{"formula": "Y-Cu-Ga compound Y2Cu3Ga2", "sg": "C2/m", "xc": "DFT-HSE06", "unit cell volume (14 atoms) [Å³]": 255.6, "volume per atom [Å³]": 18.26}
{"formula": "zinc-blende ZnS", "sg": "F-43m", "xc": "PET-OMat-S (machine-learned potential)", "unit cell volume (8 atoms) [Å³]": 161.6}
{"formula": "rubidium tellurate (Rb2TeO4)", "sg": "I4/mmm", "xc": "DFT-PBEsol", "unit cell volume [Å³]": 226.0, "number of atoms in the cell": 14}
{"formula": "FeCo7", "sg": "P4/mmm", "xc": "DFT-PBEsol", "unit cell volume (8 atoms) [Å³]": 84.06}
{"formula": "cadmium zinc chloride (CdZnCl4)", "sg": "C2/m", "xc": "PBE+D3(BJ)", "unit cell volume [Å³]": 554.8, "number of formula units Z": 4, "volume per atom [Å³]": 23.12}
{"formula": "BiSb5Te6", "sg": "P3m1", "xc": "PBE+D3(BJ)", "unit cell volume (Z = 1) [Å³]": 378.4}
{"formula": "AlBN2", "sg": "P3m1", "xc": "DFT-PBE", "unit cell volume (4 atoms) [Å³]": 33.59, "volume per atom [Å³]": 8.397}
{"formula": "Fe-Ni-Pt compound Fe4Ni3Pt", "sg": "Pmma", "xc": "DFT-r2SCAN", "unit cell volume (Z = 2) [Å³]": 190.7, "volume per atom [Å³]": 11.92}
{"formula": "Zr4N4AtI3", "sg": "Pmm2", "xc": "PET-MAD-S 1.6+D3(BJ) (machine-learned potential)", "unit cell volume [Å³]": 292.3, "number of atoms in the cell": 12}
{"formula": "PbAuTeF", "sg": "P4/nmm", "xc": "BEEF-vdW", "unit cell volume (Z = 2) [Å³]": 189.2}
{"formula": "Ba4MgZn3Ge4", "sg": "I-42m", "xc": "DFT-HSE06", "unit cell volume [Å³]": 653.0, "number of formula units Z": 2}
{"formula": "aluminium arsenide (AlAs)", "sg": "Cmcm", "xc": "DFT (LDA)", "remark": "doubtful", "unit cell volume [Å³]": 141.7, "number of atoms in the cell": 8}
{"formula": "Mg-Ta-Ir-Zn compound MgTaIrZn", "sg": "F-43m", "xc": "DFT-PBEsol", "unit cell volume [Å³]": 245.6, "number of atoms in the cell": 16, "volume per atom [Å³]": 15.35}
{"formula": "magnesium cadmium zinc telluride (MgCdZn3Te5)", "sg": "R3m", "xc": "Hartree-Fock+SOC", "unit cell volume (hexagonal axes) [Å³]": 1019, "number of formula units Z": 3, "volume per atom [Å³]": 33.97}
{"formula": "plutonium ruthenium boride (PuRuB4)", "sg": "Cmmm", "xc": "PET-OMat-S (machine-learned potential)", "remark": "not the ground state", "unit cell volume [Å³]": 244.7, "number of formula units Z": 4, "volume per atom [Å³]": 10.19}
{"formula": "zirconium rhodium silicide (Zr2Rh3Si)", "sg": "R-3m", "xc": "DFT-r2SCAN", "unit cell volume (hexagonal axes, Z = 3) [Å³]": 285.9}
{"formula": "chlorine azide (N3Cl)", "sg": "Cmc2_1", "xc": "rVV10", "unit cell volume [Å³]": 265.7, "number of formula units Z": 4}
{"formula": "calcium zirconium carbide (CaZr5C3)", "sg": "C2/m", "xc": "DFT-r2SCAN", "unit cell volume (Z = 12) [Å³]": 1976}
{"formula": "Ga2GeSiO7", "sg": "Cm", "xc": "DFT-r2SCAN", "unit cell volume [Å³]": 242.1, "number of atoms in the cell": 22, "volume per atom [Å³]": 11.01}
{"formula": "Cd5MgS4Se2", "sg": "Cm", "xc": "PET-OMat-S (machine-learned potential)", "unit cell volume (24 atoms) [Å³]": 644.4}
{"formula": "cobalt zinc boride (CoZnB)", "sg": "Pnma", "xc": "DFT-r2SCAN", "unit cell volume (Z = 4) [Å³]": 115.3}
{"formula": "Au5Ag", "sg": "P-62m", "xc": "SevenNet-0 (machine-learned potential)", "unit cell volume (Z = 1) [Å³]": 108.7}
{"formula": "copper indium gallium sulfide (Cu2InGaS4)", "sg": "I-4", "xc": "r2SCAN+rVV10", "unit cell volume [Å³]": 314.1, "number of formula units Z": 2}
{"formula": "Sn4C3Ge", "sg": "P3m1", "xc": "DFT (LDA)", "unit cell volume [Å³]": 141.8, "number of atoms in the cell": 8}